DFT results

half-Heusler MgPtSn, wavelength: 633, thickness: 10; GGA-PBEsol; lowest plasma energy ħω_p over all polarisations: 7.21 eV; second-largest principal plasma energy ħω_p as a fraction of the largest: 1; photon-energy span of the optically clear window above the lowest-lying plasmon mode: 0.00 eV; optical reflectivity at a wavelength of 633 nm: 84 %; localized surface plasmon resonance quality factor −ε_1/ε_2 at 633 nm: 2.85; CIE 1976 lightness (L*): 87